Simulation summary

Formula; Space group; Method; E_form [eV/atom]
triclinic HgI₆In₂K₂; No. 2; r2SCAN+rVV10; -0.9
hexagonal C₃FLa₂NaO₉; No. 187; r2SCAN meta-GGA; -2.6